We ran HSE06+D3 on W2ZrS5Te (No. 8) and found that its average distance from the Zr site to its 4 nearest neighbors is 2.501 Å.